PrGeSi [I4$_1$md, no. 109] | r2SCAN | modulus of elasticity in shear: 17 GPa | elastic modulus (E): 48 GPa